DFT results

BaTm$_{2}$NiO$_{5}$ (Pnma) was studied in r²SCAN+U, where its single-crystal elastic constant C11 equals 272 GPa, its single-crystal elastic constant C12 equals 79.2 GPa, its single-crystal elastic constant C13 equals 111 GPa, its single-crystal elastic constant C22 equals 331 GPa, its single-crystal elastic constant C23 equals 73.5 GPa and its single-crystal elastic constant C33 equals 225 GPa.
A lithium substitutional on silicon (site 5 of 5) in silicon carbide (P3m1) (1 out of 35) was studied in r2SCAN, where its a-axis length equals 3.085 Å, its unit-cell edge length c equals 12.62 Å, its mean dopant-site bond length (CN = 4) equals 2.089 Å and its relative change in volume per atom equals 0.687 %.
Within LAK, MgNbGa$_{2}$ (P4/mmm) is found to have a ΔH$_{f}$ of -0.23 eV/atom.
The (100) surface of Nb2WSi2 (P4/mbm) (9.8 Å film) was studied in HSE06 (remark: doubtful: it includes the strain energy of another functional's geometry), where its surface energy per unit area equals 2.62 J/m².
WMoSeS3 (P3m1) was studied in r²SCAN+rVV10, where its B$_{0}$ equals 57 GPa.
Within r²SCAN+rVV10, BaYCuTe$_{3}$ (Cmcm) is found to have a vibrational free energy at 50 K of 18 meV/atom, a vibrational free energy at 100 K of 10 meV/atom, a vibrational free energy at 200 K of -19 meV/atom, a vibrational free energy at 298 K of -60 meV/atom, a vibrational free energy at 600 K of -231 meV/atom and a vibrational free energy at 1000 K of -518 meV/atom.
SrCdAsI (R$\bar{3}$m) (biaxially strained by +1% in the (0001) plane) was studied in r²SCAN+D3(BJ), where its lowest q = 0 optical phonon frequency ν$_{opt}$ (minus sign if imaginary) equals 28.78 cm⁻¹.
CeW2Si2C (P4/mmm) was studied in r2SCAN, where its imaginary dielectric function ε$_{2}$ (interband only) at 0.5 eV equals 77, its imaginary dielectric function ε$_{2}$ (interband only) at 0.75 eV equals 47, its imaginary dielectric function ε$_{2}$ (interband only) at 1 eV equals 35, its imaginary dielectric function ε$_{2}$ (interband only) at 1.25 eV equals 27, its imaginary dielectric function ε$_{2}$ (interband only) at 1.5 eV equals 23 and its imaginary dielectric function ε$_{2}$ (interband only) at 2 eV equals 21.